Calculated properties

crystal, space group, method, result
triclinic iron tetranitride, "P-1, No. 2", PET-OMat-S (machine-learned potential), volume of the unit cell 36.97 Å³; number of formula units Z 1
orthorhombic Pt4ZnAu3, "Fmm2, No. 42", SG4, volume of the unit cell 496.4 Å³; number of atoms in the cell 32; volume per atom 15.51 Å³
hexagonal indium arsenide, "P6_3/mmc, No. 194", r²SCAN, conventional cell volume (Z = 2) 93.14 Å³; volume per atom 23.28 Å³
Heusler VNi2Ga, -, r²SCAN, unit cell volume 189.5 Å³; number of formula units Z 4